orthorhombic Zr₅Al₂Te₂ (Cmce); r²SCAN; main component Vzz of the EFG tensor at Al: 0.60 ×10²¹ V/m²; EFG asymmetry (Al): 0.43; Al quadrupolar coupling magnitude: 2.13 MHz; maximum aluminum nuclear quadrupole resonance (NQR) frequency: 0.617 MHz; main component Vzz of the EFG tensor at Te: -1.88 ×10²¹ V/m²; EFG asymmetry (Te): 0.04
monoclinic LiN₃ (C2/m), carbon incorporated on the nitrogen sublattice (CN), Wyckoff 2d, x = 0, y = 0.5, z = 0.5, chemical potentials from the competing phases the host would decompose into; r²SCAN with HSE06 band edges (remark: further charges may be stable); ΔEf(q = 0) with the Fermi energy at the VBM: 1.58 eV; ΔEf(q = -1) with the Fermi energy at the VBM: 3.92 eV